DFT results

compound, symmetry, theory, result
matlockite-type BaFI, -, DFT-LDA, unit cell volume 160.9 Å³; number of atoms in the cell 6
La2PbI2, "R-3m, No. 166", r²SCAN+rVV10, "conventional cell volume (hexagonal axes, Z = 3) 609.1 Å³; volume per atom 40.61 Å³"